Formula  Space group  Functional  Remark  Result
CoNi  R-3m  r2SCAN+rVV10  -  magnetic moment per formula unit 2.51 μB
CeWO4Cl  Pc  r2SCAN+D3  -  total spin moment 0.50 μB per formula unit
tetragonal TaVTi<sub>4</sub>Ga<sub>2</sub>  I4/mmm  v2-sregTM  another spin order may be lower  magnetic moment per formula unit 1.95 μB
trigonal CrNiTe<sub>2</sub>  P-3m1  DFT (PBE)  another spin order may be lower  magnetic moment per formula unit 2.62 μB
tetragonal Mg<sub>4</sub>MnSe<sub>4</sub>Te  I-4  TM  another spin order may be lower  total spin moment 5.00 μB per formula unit
GdIrSn  P-62m  r2SCAN meta-GGA  -  total magnetic moment 7.30 μB per formula unit
ScPtSi  Pnma  r2SCAN meta-GGA  -  magnetic moment per formula unit 0.00 μB
rhombohedral CuNiAlBr<sub>6</sub>  R3  r2SCAN meta-GGA  the magnetic order is undecided  total magnetic moment 2.00 μB per formula unit
Nb2Zn3Al  P63/mmc  r2SCAN meta-GGA  -  magnetic moment 0.00 μB per formula unit
tetragonal Fe<sub>4</sub>Rh<sub>5</sub>Zn  P4/mmm  HSE06 hybrid DFT  another spin order may be lower  net magnetic moment 18.81 μB/formula unit
D03 Fe3Ga  Fm-3m  DFT (PBEsol)  -  net magnetic moment 5.91 μB/formula unit
monoclinic TiTaO<sub>4</sub>  P2<sub>1</sub>/c  r2SCAN meta-GGA  other calculations of this phase find no net moment  magnetic moment 0.99 μB per formula unit
tetragonal Sr<sub>2</sub>TiGeN<sub>4</sub>  P4mm  HSE06 hybrid DFT  -  net moment 0.00 μB/formula unit
orthorhombic RbKMnO<sub>4</sub>  Pnma  r2SCAN+U  -  net magnetic moment 1.00 μB/formula unit
tetragonal Fe<sub>3</sub>Cu<sub>4</sub>Ga  P4/mmm  HISS  doubtful: the cell isn't fully relaxed; another spin order may be lower  total magnetic moment per formula unit 9.42 μB
monoclinic MnOF  Pm  r2SCAN+U  -  total magnetic moment 2.00 μB/formula unit